Calculated properties

compound	space group	functional	remark	result
CuNi3	Fmmm	DFT (PBEsol)	another spin order may be lower	net magnetisation per formula unit 1.48 μB
Ca2Co3O8	R-3m, rhombohedral	r2SCAN+U	the magnetic order is undecided	total spin moment 3.00 μB/formula unit
CoIr2	P63mc	r2SCAN meta-GGA	-	net magnetisation per formula unit 0.00 μB
Mn2Sc7S10	C2/m, monoclinic	r2SCAN meta-GGA	-	total spin moment 0.00 μB per formula unit
LaCrCl2F4	I4/mmm, tetragonal	DFT (PBEsol)	another spin order may be lower	net magnetic moment 3.00 μB per formula unit
Bi3Ni4ScO12	P1, triclinic	r2SCAN+U+rVV10	-	magnetic moment 0.00 μB per formula unit
ScNi2In	Fm-3m, cubic	DFT (PBEsol)	-	net magnetic moment 0.00 μB per formula unit
BaMg	Pm-3m	DFT (PBE)	-	net magnetic moment 0.00 μB per formula unit